First-principles data

[a dielectric-dependent hybrid + SOC] KNbO3/NaTaO3 heterojunction on SrTiO3(001) (remark: this method failed a lab check: barrier for electrons): band offset CBM(NaTaO3) − CBM(KNbO3) = 1.130 eV
[DFT-r2SCAN] hexagonal Ca5Ir3S12 (P-62m), uniaxial strain ∥ [1-100]: -0.8%: cell length a = 11.20 Å, c lattice constant = 3.712 Å, ρ = 4.755 g/cm^3, mean nearest-neighbour distance = 2.488 Å, shortest Ca nearest-neighbour distance = 2.749 Å, distance from calcium to the furthest atom in its first coordination sphere = 2.931 Å
[DFT-r2SCAN] tetragonal Hf2Ta2Rh (I4/mmm): spectral width of the indefinite-permittivity range = 0.00 eV, mean interband ε″ (800–2500 nm) = 49
[DFT-r2SCAN] cubic Ni20Ga3B6 (Fm-3m): nickel 3d occupation number per atom = 8.8, EF-referenced center of mass of the occupied Ni 3d partial DOS = -2.24 eV, gallium 4s occupation number per atom = 1.2, EF-referenced center of mass of the occupied Ga 4s partial DOS = -7.69 eV, gallium 4p occupation number per atom = 2.5, EF-referenced center of mass of the occupied Ga 4p partial DOS = -4.30 eV
[DFT-r2SCAN] La2RhAu3Ge4 (P-4m2): spectral reflectance R(λ) at 450 nm = 49 %, spectral reflectance R(λ) at 550 nm = 52 %, spectral reflectance R(λ) at 633 nm = 52 %, spectral reflectance R(λ) at 650 nm = 53 %
[r2SCAN+U] triclinic K2CaPu3O12 (P-1): magnitude of e²qQ/h at the Ca site = 0.851 MHz, highest nuclear quadrupole resonance frequency of calcium = 0.178 MHz
[N12-SX] tetragonal CdAlInS4 (I-4): theoretical band gap = 2.83 eV; vs experimental value: CdAlInS4 (hexagonal): band gap = 3.2 eV
[DFT-r2SCAN] hexagonal GdV6Sn6 (P6/mmm): dω/dP of the highest-frequency phonon = 5.2 cm-1/GPa, −∂ln ν/∂ln V for the topmost phonon mode = 1.61, smallest Gruneisen parameter of phonon modes at 50 cm-1 and above = 0.9, B = 87 GPa